compound & space group & case & functional & remark & result \\
\hline
C18H12BeN2O2S2 & Aea2 & - & r2SCAN+rVV10 & - & S-site V$_{zz}$ 16.1 ×10²¹ V/m²; quadrupole asymmetry parameter for sulfur 0.45; magnitude of e²qQ/h at the S site 27.0 MHz; frequency of the uppermost S NQR line 14.0 MHz \\
LiCuAl2O4 & R-3m & 1 + 1 superlattice & MACE-MPA-0 (machine-learned potential) & - & elastic stiffness c11 267.5 GPa; elastic stiffness c12 83.67 GPa; elastic stiffness c13 43.95 GPa; elastic stiffness c33 456.9 GPa; elastic stiffness c44 -960.9 GPa \\
AgNi$_2$AlO$_4$ & I-42m, No. 121 & keeping the AgZn$_2$AlO$_4$ lattice & GGA-PBEsol & - & wavenumber of the lowest-lying optical phonon at the Brillouin zone centre (negative if imaginary) 64.23 cm⁻¹ \\
Ba2FeO3F & P4/nmm & - & r2SCAN+U and HSE06 & - & highest polar LO phonon frequency 615 cm⁻¹ \\
In$_2$V$_2$O$_7$ & Cm, No. 8 & (110) slab, outermost layer O, subsurface O and V, from the bulk band edges & r2SCAN+U & - & surface ionization potential (IP) 6.51 eV \\
Sr2GeS4 & Pnma & - & r2SCAN+rVV10 & - & conduction-band effective mass along b 0.32 m0; electron effective mass along [001] 0.57 m0; electron effective mass along a 2.2 m0 \\
RhNi7 & Fm-3m & - & r2SCAN meta-GGA & without LO-TO splitting & ω$_{max}$(Γ) 306 cm⁻¹ \\
alpha-strontium metasilicate & - & (10-1) slab & r2SCAN meta-GGA & - & semilocal electron affinity χ = E$_{vac}$ − E$_C$ 1.87 eV; surface semilocal IP 7.20 eV \\
V$_5$Ru$_6$Pt & Immm, No. 71 & - & r2SCAN meta-GGA & - & reflectance at 450 nm 67 %; reflectance at 550 nm 65 %; reflectance at 633 nm 65 %; reflectance at 650 nm 65 % \\
Sc2Ni2In & I41/amd & - & r2SCAN meta-GGA & - & volume 17.4 Å³/atom \\
MoSnS$_4$ & I-4, No. 82 & - & PET-MAD-S 1.6+D3(BJ) (machine-learned potential) & - & volume 27.5 Å³/atom \\
barium iron tantalate & Fm-3m, No. 225 & (111) slab, outermost layer half a plane of Fe, subsurface BaO$_3$, from the bulk band edges & r2SCAN+U & - & surface EA 1.80 eV \\